DFT results

Calculations on Na1 O10 V4 in P-1 with r2SCAN+U yield an electron effective mass for density of states calculations of 16 mₑ, an effective density of states in the conduction band at 300 K of 1.7e+21 cm^-3, an energy of the next same-spin conduction band above the lowest conduction band of 0.00 eV, a mh* of 25 mₑ, a density of states effective mass of holes of 10 mₑ and an effective density of states at the valence band edge at 300 K of 8.4e+20 cm^-3.

With r2SCAN+U, we obtain for Cr1 Cs1 Na2 O4 in I-42m an electron effective mass for density of states calculations of 4.4 mₑ, an effective density of states in the conduction band at 300 K of 2.3e+20 cm^-3, an energy of the next same-spin conduction band above the lowest conduction band of 0.84 eV, a mh* of 8.5 mₑ, a density of states effective mass of holes of 8.9 mₑ and an effective density of states at the valence band edge at 300 K of 6.6e+20 cm^-3.

Calculations on K1 O6 S1 V1 in P212121 with r2SCAN yield an electron effective mass for density of states calculations of 9.6 mₑ, an effective density of states in the conduction band at 300 K of 7.5e+20 cm^-3, a ΔE to next CB of 0.00 eV, a mh* of 37 mₑ, a density of states effective mass of holes of 27 mₑ and an effective density of states at the valence band edge at 300 K of 3.5e+21 cm^-3.

Calculations on Cs1 Mg1 P1 S4 in P21/m with r2SCAN+rVV10 yield an electron effective mass for density of states calculations of 0.76 mₑ, an effective density of states in the conduction band at 300 K of 1.6e+19 cm^-3, a ΔE to next CB of 0.52 eV, a mh* of 1.7 mₑ, a density of states effective mass of holes of 4.9 mₑ and an effective density of states at the valence band edge at 300 K of 2.8e+20 cm^-3.

Calculations on ordered Sr0.5Ca0.5AgBr3 in R3 with r2SCAN+rVV10 yield an electron effective mass for density of states calculations of 0.35 mₑ, an effective density of states in the conduction band at 300 K of 5.2e+18 cm^-3, a ΔE to next CB of 2.10 eV, a mh* of 1.3 mₑ, a density of states effective mass of holes of 6.8 mₑ and an effective density of states at the valence band edge at 300 K of 4.4e+20 cm^-3.

Calculations on Pa1 S6 Tl2 Y2 in C2/m with r2SCAN+rVV10 yield an electron effective mass for density of states calculations of 2.3 mₑ, an effective density of states in the conduction band at 300 K of 8.8e+19 cm^-3, an energy of the next same-spin conduction band above the lowest conduction band of 0.04 eV, an energy of the opposite-spin conduction band minimum above the CBM of 0.14 eV, a mh* of 41 mₑ and a density of states effective mass of holes of 11 mₑ.

With r2SCAN+U, we obtain for RbCeZn2Cl8 in R-3 an electron effective mass for density of states calculations of 29 mₑ, an effective density of states in the conduction band at 300 K of 3.8e+21 cm^-3, an energy of the next same-spin conduction band above the lowest conduction band of 0.00 eV, an energy of the opposite-spin conduction band minimum above the CBM of 0.83 eV, a density of states effective mass of holes of 23 mₑ and an effective density of states at the valence band edge at 300 K of 2.7e+21 cm^-3.

With r2SCAN+rVV10, we obtain for Cl6 In3 K1 Tl2 in C2/m an electron effective mass for density of states calculations of 0.75 mₑ, an effective density of states in the conduction band at 300 K of 1.6e+19 cm^-3, a ΔE to next CB of 0.92 eV, a mh* of 0.86 mₑ, a density of states effective mass of holes of 1.8 mₑ and an effective density of states at the valence band edge at 300 K of 6e+19 cm^-3.

Calculations on O7 Sc3 V1 in C2221 with r2SCAN yield an electron effective mass for density of states calculations of 2.3 mₑ, an effective density of states in the conduction band at 300 K of 8.8e+19 cm^-3, a ΔE to next CB of 0.12 eV, a mh* of 1.7 mₑ, a density of states effective mass of holes of 1.7 mₑ and an effective density of states at the valence band edge at 300 K of 5.8e+19 cm^-3.

Calculations on C13H9ClN4OS in P-1 with r2SCAN+rVV10 yield an electron effective mass for density of states calculations of 6.4 mₑ, an effective density of states in the conduction band at 300 K of 4.1e+20 cm^-3, a ΔE to next CB of 0.18 eV, a mh* of 21 mₑ, a density of states effective mass of holes of 8.8 mₑ and an effective density of states at the valence band edge at 300 K of 6.5e+20 cm^-3.

With r2SCAN+U+rVV10, we obtain for Cl4 Fe1 K2 in P21 an electron effective mass for density of states calculations of 30 mₑ, an effective density of states in the conduction band at 300 K of 4e+21 cm^-3, an energy of the next same-spin conduction band above the lowest conduction band of 0.30 eV, a mh* of 19 mₑ, a density of states effective mass of holes of 11 mₑ and an effective density of states at the valence band edge at 300 K of 8.7e+20 cm^-3.

Calculations on Cl2 Ga1 in Pnna with r2SCAN+rVV10 yield an electron effective mass for density of states calculations of 0.95 mₑ, an effective density of states in the conduction band at 300 K of 2.3e+19 cm^-3, a ΔE to next CB of 0.25 eV, a mh* of 2.7 mₑ, a density of states effective mass of holes of 5.1 mₑ and an effective density of states at the valence band edge at 300 K of 2.9e+20 cm^-3.